DFT results

We ran r²SCAN on BaAg₂Zn intermetallic [P4mm] and found that its conventional cell volume (4 atoms) is 106.9 Å³.

We ran r²SCAN on HfZr2TiO8 [C222] and found that its conventional cell volume (24 atoms) is 324.0 Å³.

When SrMg₂Pd intermetallic [Cmcm] is calculated with r²SCAN, the conventional cell volume (16 atoms) is 404.8 Å³ and the volume per atom is 25.30 Å³.

We ran BEEF-vdW on NiNbVO6 [P1] and found that its conventional cell volume is 108.9 Å³ and its number of formula units Z is 1.

When LaZnSn₂ intermetallic [P4/nmm] is calculated with GGA-PBEsol, the conventional cell volume (8 atoms) is 198.1 Å³.

We ran LDA on AgIn2AsS2 [I-4m2] and found that its conventional cell volume is 293.1 Å³ and its number of atoms in the cell is 12.

We ran r²SCAN on CrCo2Zn2 [I4/mmm] and found that its conventional cell volume (Z = 2) is 119.8 Å³.

When hafnium molybdenum nitride (HfMoN₂) [P-3m1] is calculated with SevenNet-0 (machine-learned potential), the conventional cell volume is 86.94 Å³ and the number of atoms in the cell is 8.

When lead tin selenide (Pb₆SnSe₇) [R-3m] is calculated with r²SCAN, the conventional cell volume (hexagonal axes) is 1225 Å³ and the number of formula units Z is 3.

When lanthanum oxide (LaO₂) [I4₁/amd] is calculated with SevenNet-l3i5 (machine-learned potential), the conventional cell volume (Z = 4) is 257.2 Å³.

When IrCo4Al5 [P4/mmm] is calculated with PET-OMat-S (machine-learned potential), the conventional cell volume is 120.6 Å³ and the number of atoms in the cell is 10.

We ran GGA-PBEsol on alpha-YSF [P4/nmm] and found that its conventional cell volume is 94.51 Å³ and its number of formula units Z is 2.

When Ba₂Hg intermetallic [I4/mmm] is calculated with vdW-DF3-opt2, the conventional cell volume is 259.0 Å³ and the number of formula units Z is 2.

When Ti₄ZnC₂Bi [P-6m2] is calculated with r²SCAN, the conventional cell volume (8 atoms) is 118.5 Å³.

When B₅Bi₂As₂Sb [R3m] is calculated with r²SCAN, the conventional cell volume (hexagonal axes, Z = 3) is 518.4 Å³.

We ran GGA-PBEsol on InGaS3 [C2/m] and found that its conventional cell volume is 431.3 Å³, its number of atoms in the cell is 20 and its volume per atom is 21.56 Å³.

When Cd₄GeS₆ [Cc] is calculated with r²SCAN, the conventional cell volume (Z = 4) is 1048 Å³.

We ran r²SCAN on SnSiO₄ [P321] and found that its conventional cell volume is 233.1 Å³ and its number of formula units Z is 2.

When AlBP₂ [R3m] is calculated with optB88-vdW, the conventional cell volume (hexagonal axes) is 199.8 Å³ and the number of formula units Z is 3.

When cesium gallium iodide (Cs₄GaI₅) [I4] is calculated with PET-MAD-S 1.6 (machine-learned potential), the conventional cell volume is 1090 Å³ and the number of formula units Z is 2.

When K2AgPu2S6 [C2/m] is calculated with r²SCAN+rVV10, the conventional cell volume (Z = 2) is 599.3 Å³.

When lithium tantalum oxide (LiTaO₂) [P6₃/mmc] is calculated with r²SCAN, the conventional cell volume is 77.52 Å³, the number of atoms in the cell is 8 and the volume per atom is 9.690 Å³.

When D019 Ir₃W [P6₃/mmc] is calculated with HSE, the conventional cell volume is 113.9 Å³ and the number of formula units Z is 2.

We ran r²SCAN on ZnIn₂GeN₄ [Pm] and found that its conventional cell volume (8 atoms) is 108.6 Å³.